DFT results

Compound & Symmetry & Functional & Result \\
\hline
In3P2Sb & Imm2 & PBE+D3(BJ) & cell volume V 343.9 Å³; number of atoms in the cell 12; volume per atom 28.65 Å³ \\
CuInSi$_{2}$P$_{4}$ & I$\bar{4}$ & r2SCAN & unit-cell volume (16 atoms) 312.3 Å³ \\
Hg$_{3}$Cd$_{3}$SeTe$_{5}$ & P3m1 & r2SCAN+D4+SOC & conventional cell volume 405.2 Å³; number of formula units Z 1 \\
MgCrO4 & Cmcm & r2SCAN & unit-cell volume (Z = 4) 289.3 Å³; volume per atom 12.06 Å³ \\
CoIr$_{2}$Si$_{6}$ & P$\bar{3}$m1 & PBEsol & unit cell volume 128.9 Å³; number of atoms in the cell 9; volume per atom 14.33 Å³ \\
Ti$_{4}$GaSn & P$\bar{6}$m2 & r2SCAN & volume of the conventional unit cell 103.1 Å³; number of formula units Z 1; volume per atom 17.18 Å³ \\
CsKWF$_{6}$ & F$\bar{4}$3m & PBE & cell volume V 755.1 Å³; number of formula units Z 4; volume per atom 20.98 Å³ \\
TaNiAgAl & F$\bar{4}$3m & r2SCAN & cell volume 236.6 Å³; number of atoms in the cell 16; volume per atom 14.79 Å³ \\
La$_{2}$AuZn & P4/mmm & BLYP & unit cell volume 112.2 Å³; number of atoms in the cell 4; volume per atom 28.04 Å³ \\
RbKNaAs & P6$_{3}$mc & r2SCAN & unit cell volume 273.2 Å³; number of formula units Z 2; volume per atom 34.15 Å³ \\
NaCl-type lanthanum arsenide & - & PBE & unit cell volume 238.0 Å³; number of atoms in the cell 8 \\
rock-salt sodium chloride & - & r2SCAN & unit-cell volume 174.3 Å³; number of formula units Z 4 \\
TbB$_{12}$ (terbium dodecaboride) & Fm$\bar{3}$m & r2SCAN & unit-cell volume 421.2 Å³; number of atoms in the cell 52; volume per atom 8.100 Å³ \\
HfZrNi4Cu6 & Immm & PBEsol & volume of the conventional unit cell 308.6 Å³; number of formula units Z 2; volume per atom 12.86 Å³ \\
Sr2CoMnO6 & I4/mmm & r2SCAN+U & cell volume V (20 atoms) 227.8 Å³ \\
CoGe2 & Fm-3m & LDA & volume of the conventional unit cell (12 atoms) 169.4 Å³; volume per atom 14.12 Å³ \\
Ag2GaBSeS3 & P1 & PBEsol & unit cell volume (8 atoms) 151.1 Å³; volume per atom 18.89 Å³ \\
RbTlO & C2/m & r2SCAN+rVV10 & cell volume V (12 atoms) 297.7 Å³ \\
Rb$_{2}$KPu$_{3}$O$_{12}$ & R$\bar{3}$m & r2SCAN & cell volume V (hexagonal axes) 945.0 Å³; number of formula units Z 3 \\
kyanite (Al$_{2}$SiO$_{5}$) & - & PET-MAD-S 1.6 (machine-learned potential) & volume of the unit cell 294.1 Å³; number of atoms in the cell 32 \\
ScAgSTe & Pmm2 & PBEsol & unit cell volume (4 atoms) 88.81 Å³; volume per atom 22.20 Å³ \\
Cu$_{4}$Mo$_{5}$O$_{17}$ & P$\bar{1}$ & r2SCAN & unit cell volume (52 atoms) 624.5 Å³; volume per atom 12.01 Å³ \\
BaCaMn2O6 & P-6m2 & PET-OMat-S (machine-learned potential) & cell volume V 133.7 Å³; number of formula units Z 1 \\
Sn$_{2}$InSbTe$_{5}$ & P2$_{1}$ & rVV10 & volume of the unit cell (18 atoms) 621.3 Å³; volume per atom 34.52 Å³ \\
Fe2Ga3 & P-3m1 & r2SCAN & cell volume V 73.55 Å³; number of formula units Z 1; volume per atom 14.71 Å³ \\
AuIn$_{3}$P$_{2}$Se$_{2}$ & P$\bar{4}$m2 & LDA & unit cell volume 204.2 Å³; number of atoms in the cell 8 \\
Rb$_{2}$P$_{5}$N & Fmmm & PET-OMat-S+D3(BJ) (machine-learned potential) & volume of the conventional unit cell (Z = 4) 982.4 Å³; volume per atom 30.70 Å³ \\
AcC2 & I4/mmm & r2SCAN & conventional cell volume 114.2 Å³; number of formula units Z 2; volume per atom 19.03 Å³ \\
Ca$_{2}$SO & P4/mmm & PBE & unit-cell volume (Z = 1) 76.80 Å³ \\
cubic diamond (carbon) & - & PBEsol & cell volume 45.02 Å³; number of atoms in the cell 8 \\
Pt$_{3}$CoSiGe$_{3}$ & Pm & PET-OMat-S (machine-learned potential) & volume of the unit cell 124.3 Å³; number of formula units Z 1 \\
K$_{2}$TeO$_{4}$ (potassium tellurate) & I$\bar{4}$2m & PBEsol & volume of the unit cell 365.6 Å³; number of atoms in the cell 14; volume per atom 26.11 Å³ \\